First-principles data

When WZrO$_{5}$ (P$\bar{1}$, No. 2) is calculated with PET-MAD, harmonic, on a structure that the potential relaxed and DFT didn't, the upper-to-lower edge frequency ratio of the lowest phonon band gap (machine-learning potential, 1 if no gap) is 1, the zero-point energy from a machine-learned potential is 69.9 meV atom⁻¹ and the vibrational entropy at 298 K by a learned potential is 134.4 J/(mol K).
We ran DFT-r2SCAN on Sn$_{4}$PdLa (Cmcm, No. 63) and found that its energy above the ground-state hull is 63 meV atom⁻¹, its crystal binding energy relative to isolated atoms is 4.03 eV atom⁻¹, its DOS at the Fermi level is 0.46 per eV per atom, its band value of the electronic specific heat coefficient is 6.54 mJ/(mol K²), its volumetric mass density is 7.73 g/cm3 and its formation energy per atom including spin-orbit coupling is -0.520 eV atom⁻¹.
We ran DFT-r2SCAN on Ag$_{2}$Y$_{3}$ (Pbam, No. 55) and found that its energy above the ground-state hull is 32 meV atom⁻¹, its crystal binding energy relative to isolated atoms is 3.85 eV atom⁻¹, its DOS at the Fermi level is 0.78 per eV per atom, its band value of the electronic specific heat coefficient is 9.15 mJ/(mol K²) and its volumetric mass density is 6.08 g/cm3.
We ran DFT-r2SCAN on Ir$_{2}$Sr$_{3}$Ge$_{3}$ (Cmcm, No. 63) and found that its energy above the ground-state hull is 67 meV atom⁻¹, its crystal binding energy relative to isolated atoms is 4.54 eV atom⁻¹, its DOS at the Fermi level is 0.49 per eV per atom, its band value of the electronic specific heat coefficient is 9.36 mJ/(mol K²), its volumetric mass density is 7.52 g/cm3 and its formation energy per atom including spin-orbit coupling is -0.625 eV atom⁻¹.
We ran DFT-r2SCAN on PtMn$_{3}$ (Pmmn, No. 59) and found that its energy above the ground-state hull is 0.0 meV atom⁻¹, its crystal binding energy relative to isolated atoms is 4.33 eV atom⁻¹, its DOS at the Fermi level is 0.31 per eV per atom, its band value of the electronic specific heat coefficient is 2.88 mJ/(mol K²), its volumetric mass density is 10.24 g/cm3 and its formation energy per atom including spin-orbit coupling is -0.483 eV atom⁻¹.
We ran DFT-r2SCAN on MnPt5Cu2 (I4/mmm) and found that its energy above the ground-state hull is 20 meV atom⁻¹, its crystal binding energy relative to isolated atoms is 5.26 eV atom⁻¹, its DOS at the Fermi level is 0.59 per eV per atom, its band value of the electronic specific heat coefficient is 11.04 mJ/(mol K²), its volumetric mass density is 16.89 g/cm3 and its formation energy per atom including spin-orbit coupling is -0.311 eV atom⁻¹.
We ran DFT-r2SCAN on AlPd$_{2}$ (Pnma, No. 62) and found that its lattice vibrational entropy at 50 K is 9.0 J/(mol K), its lattice vibrational entropy at 100 K is 31.8 J/(mol K), its lattice vibrational entropy at 200 K is 70.5 J/(mol K), its lattice vibrational entropy at 298 K is 97.2 J/(mol K), its lattice vibrational entropy at 600 K is 147.6 J/(mol K) and its lattice vibrational entropy at 1000 K is 185.4 J/(mol K).
We ran DFT-r2SCAN on CuCeLiCl$_{6}$ (P$\bar{1}$, No. 2) and found that its energy above the ground-state hull is 77 meV atom⁻¹, its crystal binding energy relative to isolated atoms is 3.75 eV atom⁻¹, its DOS at the Fermi level is 0.92 per eV per atom, its band value of the electronic specific heat coefficient is 19.53 mJ/(mol K²) and its volumetric mass density is 3.20 g/cm3.
When PtMoTa$_{2}$ (Fm$\bar{3}$m, No. 225) is calculated with PBEsol+DMFT, the γ$_{el}$ is 11.908 mJ/(mol K²).
When Cu$_{5}$Ni (Cm, No. 8) is calculated with DFT-r2SCAN, the energy above the ground-state hull is 28 meV atom⁻¹, the crystal binding energy relative to isolated atoms is 3.99 eV atom⁻¹, the DOS at the Fermi level is 0.45 per eV per atom, the band value of the electronic specific heat coefficient is 6.36 mJ/(mol K²) and the volumetric mass density is 9.26 g/cm3.
We ran DFT-r2SCAN on Ga$_{4}$Ag$_{2}$La$_{3}$ (C2/m, No. 12) and found that its energy above the ground-state hull is 42 meV atom⁻¹, its crystal binding energy relative to isolated atoms is 3.82 eV atom⁻¹, its DOS at the Fermi level is 0.54 per eV per atom, its band value of the electronic specific heat coefficient is 11.52 mJ/(mol K²) and its volumetric mass density is 7.07 g/cm3.
We ran r²SCAN+rVV10 on Ag$_{2}$SbBr$_{6}$ (Pnnm, No. 58) and found that its energy above the ground-state hull is 22 meV atom⁻¹, its crystal binding energy relative to isolated atoms is 2.48 eV atom⁻¹, its DOS at the Fermi level is 0.80 per eV per atom, its band value of the electronic specific heat coefficient is 17.01 mJ/(mol K²), its volumetric mass density is 5.25 g/cm3 and its formation energy per atom including spin-orbit coupling is -0.476 eV atom⁻¹.
When ZrGeSe₃S (Cmc2₁) is calculated with r²SCAN+rVV10, the lattice vibrational entropy at 50 K is 22.2 J/(mol K), the lattice vibrational entropy at 100 K is 68.4 J/(mol K), the lattice vibrational entropy at 200 K is 146.4 J/(mol K), the lattice vibrational entropy at 298 K is 199.8 J/(mol K), the lattice vibrational entropy at 600 K is 300.6 J/(mol K) and the lattice vibrational entropy at 1000 K is 376.2 J/(mol K).
In experiments on PbSe (Fm-3m), the standard entropy is 24.5 cal/(mol K) (NaCl type, 298 K). When B1 lead monoselenide (PbSe) (element: Pb) is calculated with r²SCAN+rVV10, harmonic, the upper-to-lower edge frequency ratio of the lowest phonon band gap (r2SCAN, 1 if no gap) is 1, the zero-point energy (r2SCAN) is 15.3 meV atom⁻¹, the r2SCAN vibrational entropy at 298 K is 101.6 J/(mol K), the lead phonon band centre ω$_{av}$ (r2SCAN) is 58 cm⁻¹, the lead mean force constant ⟨F⟩ calculated with r2SCAN is 47 N/m and the r2SCAN rms vibrational amplitude of Pb per Cartesian direction at 0 K is 0.0404 Å.
When pyrochlore Mn$_{2}$Er$_{2}$O$_{7}$ is calculated with r²SCAN+U, the constant-volume heat capacity at 50 K is 29 J/(mol K), the constant-volume heat capacity at 100 K is 73 J/(mol K), the constant-volume heat capacity at 200 K is 156 J/(mol K), the constant-volume heat capacity at 298 K is 204 J/(mol K), the constant-volume heat capacity at 600 K is 253 J/(mol K) and the constant-volume heat capacity at 1000 K is 266 J/(mol K).
We ran DFT-r2SCAN on YbPtGe2 (Immm) and found that its energy above the ground-state hull is 0.0 meV atom⁻¹, its crystal binding energy relative to isolated atoms is 4.72 eV atom⁻¹, its DOS at the Fermi level is 0.53 per eV per atom, its band value of the electronic specific heat coefficient is 5.00 mJ/(mol K²), its volumetric mass density is 11.05 g/cm3 and its formation energy per atom including spin-orbit coupling is -0.856 eV atom⁻¹.
We ran DFT-r2SCAN on SnNb$_{4}$C$_{2}$N (P$\bar{6}$m2, No. 187) and found that its energy above the ground-state hull is 64 meV atom⁻¹, its crystal binding energy relative to isolated atoms is 6.82 eV atom⁻¹, its DOS at the Fermi level is 0.37 per eV per atom, its band value of the electronic specific heat coefficient is 7.04 mJ/(mol K²), its volumetric mass density is 8.10 g/cm3 and its formation energy per atom including spin-orbit coupling is -0.694 eV atom⁻¹.
When the (100) surface plane of erbium iron boride (ErFe₂B₂) (I4/mmm) (thickness t = 3.6 Å) is calculated with PBEsol+DMFT, the γ$_{el}$ is 81.20 mJ/(mol K²).
When CuBaSb (P$\bar{6}$m2, No. 187) is calculated with PET-OMAD-S (machine-learned potential), the entropy at 298.15 K is 133.86 J/(mol K).
When Ti4MnAl3 (P4/mmm) (double counting: fixed, bands: r2scan, kelvin: 600) is calculated with r²SCAN+DMFT at 600 K with a fixed double counting, the magnetic-ion contribution to the states at the poorer edge of the DMFT gap (0 if there is no gap or a wide band sets it) is 0.00 % and the electronic heat capacity coefficient by DMFT is 56.8 mJ/(mol K²).
We ran PBEsol+DMFT on RuTeF (P3m1, No. 156) and found that its γ$_{el}$ is 13.371 mJ/(mol K²).
When Ti3NiRhIrGa3 (P-6) is calculated with DFT-r2SCAN, the energy above the ground-state hull is 0.0 meV atom⁻¹, the crystal binding energy relative to isolated atoms is 5.20 eV atom⁻¹, the DOS at the Fermi level is 0.19 per eV per atom, the band value of the electronic specific heat coefficient is 4.05 mJ/(mol K²), the volumetric mass density is 9.00 g/cm3 and the formation energy per atom including spin-orbit coupling is -0.774 eV atom⁻¹.
When PaCF (R$\bar{3}$m, No. 166) is calculated with r²SCAN, harmonic, at constant volume, the harmonic heat capacity C$_{V}$ at 298 K (r2SCAN) is 60.9 J/(mol K).
We ran DFT-r2SCAN on Zn$_{16}$Sc$_{2}$Ge (R3m, No. 160) and found that its energy above the ground-state hull is 27 meV atom⁻¹, its crystal binding energy relative to isolated atoms is 2.05 eV atom⁻¹, its DOS at the Fermi level is 0.27 per eV per atom, its band value of the electronic specific heat coefficient is 12.0 mJ/(mol K²) and its volumetric mass density is 6.98 g/cm3.
We ran DFT-r2SCAN on InPt$_{7}$Si$_{2}$ (I4/mmm, No. 139) and found that its energy above the ground-state hull is 0.0 meV atom⁻¹, its crystal binding energy relative to isolated atoms is 5.81 eV atom⁻¹, its DOS at the Fermi level is 0.28 per eV per atom, its band value of the electronic specific heat coefficient is 6.7 mJ/(mol K²), its volumetric mass density is 16.21 g/cm3 and its formation energy per atom including spin-orbit coupling is -0.621 eV atom⁻¹.
We ran PBEsol+DMFT on Zn$_{3}$Co$_{2}$Ti (Cmmm, No. 65) and found that its γ$_{el}$ is 21.924 mJ/(mol K²).
When Ir$_{2}$Rh$_{3}$La$_{2}$B$_{4}$ (Fmmm, No. 69) is calculated with DFT-r2SCAN, the energy above the ground-state hull is 31 meV atom⁻¹, the crystal binding energy relative to isolated atoms is 6.51 eV atom⁻¹, the DOS at the Fermi level is 0.29 per eV per atom, the band value of the electronic specific heat coefficient is 7.5 mJ/(mol K²), the volumetric mass density is 10.67 g/cm3 and the formation energy per atom including spin-orbit coupling is -0.761 eV atom⁻¹.
We ran PBEsol+DMFT on InNi$_{4}$ (Imma, No. 74) and found that its γ$_{el}$ is 37.660 mJ/(mol K²).
As measured, ZnCu2SiTe4 (I-42m) has a density of 5.77 g/cm³ (stannite, 300 K, X-ray). When stannite-type ZnCu$_{2}$SiTe$_{4}$ is calculated with r²SCAN+rVV10, the mean atomic volume V$_{at}$ (T = 300 K) is 26.43 A^3/atom, the density at room temperature is 5.74 g/cm3, the static bulk modulus is 60 GPa, the incompressibility at 0 K is 59 GPa, the incompressibility at room temperature is 57 GPa and the isobaric heat capacity at room temperature is 190.4 J/(mol K).
When RuNiY$_{2}$ (P4/mmm, No. 123) is calculated with DFT-r2SCAN, the energy above the ground-state hull is 19 meV atom⁻¹, the crystal binding energy relative to isolated atoms is 5.13 eV atom⁻¹, the DOS at the Fermi level is 0.39 per eV per atom, the band value of the electronic specific heat coefficient is 3.72 mJ/(mol K²) and the volumetric mass density is 7.20 g/cm3.
When RuSrP (P4/nmm, No. 129) is calculated with PBEsol+DMFT, the γ$_{el}$ is 4.929 mJ/(mol K²).
We ran DFT-r2SCAN on Ni$_{2}$Nb (I4/mmm, No. 139) and found that its energy above the ground-state hull is 32 meV atom⁻¹, its crystal binding energy relative to isolated atoms is 5.48 eV atom⁻¹, its DOS at the Fermi level is 0.46 per eV per atom, its band value of the electronic specific heat coefficient is 3.27 mJ/(mol K²) and its volumetric mass density is 8.96 g/cm3.